Simulation summary

| compound | space group | case | theory | remark | result |
|---|---|---|---|---|---|
| SrAl$_2$O(BO$_3$)$_2$ | R$\bar{3}$c | - | r²SCAN | - | elastic constant (C11) 195 GPa; elastic constant (C12) 64.8 GPa; elastic constant (C13) 69.4 GPa; elastic constant (C33) 143 GPa; elastic constant (C44) 16.5 GPa; elastic constant (C14) -10.0 GPa |
| NaVO$_2$F$_2$ | P2$_1$ | - | r²SCAN | - | hole Frohlich coupling 6.61; mean longitudinal polar phonon 64 meV |
| CaLaCrTiO$_6$ | Pc | - | r²SCAN+U | - | mean phonon frequency (Ca) 195 cm-1; mean phonon frequency (La) 130 cm-1; mean phonon frequency (Cr) 323 cm-1; mean phonon frequency (Ti) 323 cm-1; mean phonon frequency (O) 415 cm-1 |
| HfSiO4 | I41/amd | P on Si's site next to Si on Hf's site | HSE06 | the host may rearrange around Si_Hf(+2) | binding energy (positive if they attract) (Fermi level at the valence band's top) -0.36 eV |